First-principles data

Task: estimate the hybrid DFT (HSE06) result for CaCu3Ti4O12 (Im-3).
Answer: cell volume V (Z = 2) 401.2 Å³ and volume per atom 10.03 Å³

Q: What does hybrid DFT (HSE06) give for Mg2Ga2O5 (R3m, rhombohedral)?
A: The volume of the conventional unit cell (hexagonal axes) is 293.3 Å³ and the number of formula units Z is 3.